We ran PBEsol+D3(BJ) on CsKRb$_{2}$Te$_{2}$ (No. 164) and found that its unit cell volume (6 atoms) is 227.4 Å³.

When Rb$_{2}$CdF$_{2}$Cl$_{2}$ (No. 139) is calculated with PBEsol, the unit cell volume (Z = 2) is 327.9 Å³.

We ran r2SCAN+rVV10 on CsAuCdTe$_{2}$ (No. 67) and found that its unit cell volume is 713.4 Å³ and its number of atoms in the cell is 20.

We ran HSE06 on Rb$_{2}$AgP (No. 63) and found that its unit cell volume (16 atoms) is 510.9 Å³ and its volume per atom is 31.93 Å³.

When ZnSc4Hf(AsO4)6 (Cm) is calculated with r2SCAN, the unit cell volume is 956.9 Å³ and the number of atoms in the cell is 72.

When Cs6ZnTl6Ge6 (R-3) is calculated with r2SCAN, the unit cell volume (hexagonal axes) is 2266 Å³ and the number of formula units Z is 3.

We ran HSEsol on ScAs (No. 194) and found that its unit cell volume is 98.04 Å³ and its number of formula units Z is 2.

We ran PBEsol on Ni5Ge (Cmmm) and found that its unit cell volume is 128.8 Å³ and its number of formula units Z is 2.